r²SCAN predicts that K2TiO3 (Cmc2_1, No. 36) has a unit-cell volume of 457.0 Å³ and a number of formula units Z of 4.

r2SCAN+rVV10 gives SrGdCuSe3 (Pnma, No. 62) a volume of the unit cell (Z = 4) of 587.0 Å³ and a volume per atom of 24.46 Å³.

r2SCAN+D3(BJ) gives AgF (I4/mmm, No. 139) a cell volume of 120.9 Å³ and a number of atoms in the cell of 8.

MACE-MPA-0 (machine-learned potential) gives CaBiO2Cl (P2_1/m, No. 11) a cell volume of 204.7 Å³ and a number of formula units Z of 2.

GGA-PBEsol gives Ir2OsO6 (P4_2/mnm, No. 136) a cell volume (Z = 2) of 189.4 Å³ and a volume per atom of 10.52 Å³.

r²SCAN predicts that Cd4HgTe5 (I-4) has a unit cell volume of 705.9 Å³, a number of formula units Z of 2 and a volume per atom of 35.30 Å³.

GGA-PBEsol predicts that TiPt2Ni (I4/mmm) has a unit cell volume of 109.9 Å³ and a number of formula units Z of 2.

OFR2 predicts that Mn8B3C (P422, No. 89) has a volume of the unit cell (Z = 1) of 101.5 Å³.

r2SCAN+rVV10 predicts that W2TeS3 (P-6m2, No. 187) has a cell volume (12 atoms) of 237.2 Å³.

PET-MAD-S 1.6+D3(BJ) (machine-learned potential) predicts that CaZn4SeTe4 (Imm2, No. 44) has a unit-cell volume (Z = 2) of 586.1 Å³.

PBE+D3 predicts that Mg2Zn3CdO6 (Cm, No. 8) has a cell volume (24 atoms) of 308.3 Å³.

SevenNet-l3i5+D3(BJ) (machine-learned potential) predicts that WSSe (P-3m1, No. 164) has a volume of the conventional unit cell of 112.8 Å³ and a number of atoms in the cell of 6.

HSE06 predicts that scheelite-type ScVO4 has a unit-cell volume of 249.1 Å³, a number of atoms in the cell of 24 and a volume per atom of 10.38 Å³.

GGA-PBEsol predicts that TiNbCo6 (P-6m2, No. 187) (remark: doubtful) has a unit cell volume (8 atoms) of 91.38 Å³ and a volume per atom of 11.42 Å³.

r²SCAN gives Co5Ni3Al18 (Cm) a cell volume of 706.7 Å³ and a number of atoms in the cell of 52.

r²SCAN gives Ag2MgGeO4 (I-4) a unit-cell volume (Z = 2) of 219.8 Å³ and a volume per atom of 13.74 Å³.